{"formula": "AsCNb₂ MAX phase", "xc": "revPBE+D3", "G (polycrystalline average) [GPa]": 135, "Young's modulus (isotropic average) [GPa]": 339, "polycrystalline Poisson's ratio ν": 0.254, "elastic stiffness coefficient c11 [GPa]": 362, "elastic stiffness coefficient c12 [GPa]": 116, "elastic stiffness coefficient c13 [GPa]": 189}